Calculated properties

Formula; Symmetry; Theory; Total magnetic moment per formula unit [μB]
KLaP₄Ru₄; P4/mmm; r²SCAN; 0.00